Calculated properties

| crystal | method | remark | 100 K thermal conductivity by the Allen-Feldman (AF) method [W/(m K)] | 150 K thermal conductivity by the Allen-Feldman (AF) method [W/(m K)] | 200 K thermal conductivity by the Allen-Feldman (AF) method [W/(m K)] | 250 K thermal conductivity by the Allen-Feldman (AF) method [W/(m K)] | 400 K thermal conductivity by the Allen-Feldman (AF) method [W/(m K)] | 500 K thermal conductivity by the Allen-Feldman (AF) method [W/(m K)] |
|---|---|---|---|---|---|---|---|---|
| amorphous Si90C10 at 2.368 g/cm³ | r2SCAN+rVV10 | a learned potential made the glass; this method failed its lab check; its conductivities tend to be low | 0.455 | 0.612 | 0.703 | 0.758 | 0.829 | 0.848 |